First-principles data

When Pd4P (space group I41/a) is calculated with DFT-r2SCAN, the ε1 at 633 nm is -8.1 and the ε2 at 633 nm is 16. We ran DFT-r2SCAN on Zr2Pd2CuAuIn2 (space group No. 115) and found that its ε1 at 633 nm is -0.10 and its ε2 at 633 nm is 12. When BaNi6B4 (space group No. 164) is calculated with DFT-r2SCAN, the ε1 at 633 nm is 0.81 and the ε2 at 633 nm is 14. When IrPd4Zn5 (space group P4/mmm) is calculated with DFT-r2SCAN, the ε1 at 633 nm is -7.1 and the ε2 at 633 nm is 14.